Calculated properties

Within r2SCAN+rVV10, Sn₂ZnCdAs₄ (I4̄, no. 82) is found to have a mean electron mass of 0.02 m_e.